Simulation summary

Hg3AsS4Br in P63mc, no. 186 was studied in revPBE (remark: it relaxed far from the starting structure), where its formation energy equals -0.14 eV per atom.

the magnesium nickel tantalum oxide Mg2Ni2Ta2O9 in P-3c1, no. 165 was studied in r²SCAN+U, where its formation energy equals -2.67 eV per atom.

Within MACE-MPA-0 (machine-learned potential), Zr3Ni intermetallic in Pm-3n, no. 223 is found to have a formation energy of -0.05 eV per atom.

Within r2SCAN meta-GGA, the magnesium ruthenium rhodium arsenide Mg2RuRhAs2 in Ibam, no. 72 is found to have a formation energy of -0.54 eV per atom.

the vanadium boride V2B in I4/mcm, no. 140 was studied in r2SCAN meta-GGA, where its formation energy equals -0.61 eV per atom.

LiTi6N7 in R-3 was studied in r2SCAN meta-GGA, where its formation energy equals -1.85 eV per atom.

SrSn2SbAs in C2/m, no. 12 was studied in PET-OMAD-S (machine-learned potential), where its formation energy equals -0.50 eV per atom.

the niobium vanadium fluoride NbVF6 in I4/mmm, no. 139 was studied in BLYP, where its formation energy equals -3.08 eV per atom.

Within DFT (PBEsol), Cu4SnBi intermetallic in F-43m, no. 216 is found to have a formation energy of 0.11 eV per atom.

Within PET-OMat-S (machine-learned potential), the niobium cobalt germanide NbCo4Ge5 in P4/mmm, no. 123 is found to have a formation energy of -0.03 eV per atom.

Within r2SCAN meta-GGA, the barium rhodium copper antimonide BaRhCuSb2 in P4/nmm, no. 129 is found to have a formation energy of -0.62 eV per atom.

CsK2PuCl6 in R3 was studied in r²SCAN+U, where its formation energy equals -2.34 eV per atom.

orthorhombic SrHfO3 in Pnma, no. 62 was studied in r2SCAN meta-GGA, where its formation energy equals -3.68 eV per atom. As measured, SrHfO3 (Pnma) has a formation enthalpy of -426.26 kcal/mol (298 K).

BaCaB4C4 in P4/nbm, no. 125 was studied in r2SCAN meta-GGA, where its formation energy equals -0.37 eV per atom.

Within r2SCAN meta-GGA, the lanthanum chromium iron carbide LaCrFeC2 in I-4m2, no. 119 is found to have a formation energy of -0.12 eV per atom.

Within r²SCAN+rVV10, the potassium uranium zirconium sulfide K4U3ZrS8 in R-3m, no. 166 is found to have a formation energy of -1.76 eV per atom.